Simulation summary

| Compound | Symmetry | Theory | Remark | Result |
|---|---|---|---|---|
| SrMgPdGe$_{2}$ | F222 | r2SCAN+rVV10 | - | volume of the conventional unit cell 410.9 Å³; number of atoms in the cell 20 |
| Na$_{6}$Cl$_{5}$Br | Cmmm | rev-vdW-DF2 | - | volume of the conventional unit cell (Z = 2) 556.8 Å³ |
| ScMn$_{6}$Ge$_{6}$ | P6/mmm | r²SCAN | - | volume of the conventional unit cell 184.0 Å³; number of formula units Z 1 |
| Al$_{3}$PBiSb | P3m1 | PET-OMAD-S (machine-learned potential) | - | volume of the conventional unit cell (12 atoms) 321.4 Å³ |
| spinel ZnAl$_{2}$S$_{4}$ | - | PET-OMat-S (machine-learned potential) | - | volume of the conventional unit cell (Z = 8) 1025 Å³ |
| Y$_{3}$BiO$_{4}$Se$_{2}$ | Amm2 | HSE03+SOC | - | volume of the conventional unit cell (20 atoms) 354.6 Å³ |
| Zr$_{4}$SnPN$_{2}$ | P-6m2 | MACE-MPA-0 (machine-learned potential) | - | volume of the conventional unit cell (Z = 1) 130.4 Å³; volume per atom 16.30 Å³ |
| ZrSe$_{2}$ | P2$_{1}$/m | GFN1-xTB (tight binding) | doubtful: it relaxed to a cell whose proportions differ from the given one's by over 8% | volume of the conventional unit cell 139.3 Å³; number of formula units Z 2 |
| As$_{2}$O$_{3}$ | R3m | PET-OMat-S+D3(BJ) (machine-learned potential) | - | volume of the conventional unit cell (hexagonal axes) 270.7 Å³; number of formula units Z 3 |
| Zr$_{3}$Fe$_{4}$In | C2/m | HSEsol | - | volume of the conventional unit cell 237.9 Å³; number of formula units Z 2 |
| CaHf2Ir3 | P4/mmm | OFR2 | - | volume of the conventional unit cell 108.7 Å³; number of formula units Z 1 |
| Au$_{4}$AgPd | C2/m | GGA-PBEsol | - | volume of the conventional unit cell (Z = 2) 197.4 Å³; volume per atom 16.45 Å³ |